| Compound | Symmetry | Case | Theory | Calculated E<sub>g</sub> [eV] |
|---|---|---|---|---|
| Ti<sub>2</sub>C | Cmcm, orthorhombic | in the Ti<sub>2</sub>O lattice | SCAN | 0.00 |
| NaHgF4 | C2/m | - | HSE06 | 2.14 |
| Pb<sub>3</sub>BaS<sub>4</sub> | Cmmm, orthorhombic | [010] axis strained by +1.6%, remaining dimensions unchanged | r2SCAN | 1.26 |
| CaTcB<sub>2</sub>O<sub>6</sub> | R-3, rhombohedral | - | r2SCAN | 2.22 |
| RbAlSi3O8 | P-1 | - | HSE06 | 6.80 |
| Cu2NiInS4 | I-42m | - | HSE06 | 0.22 |
| Cd<sub>2</sub>GeAs<sub>4</sub> | Pnma, orthorhombic | - | HSE06 | 0.67 |
| MgSrGe | Pnma, orthorhombic | - | GW (G0W0@r2SCAN) | 0.55 |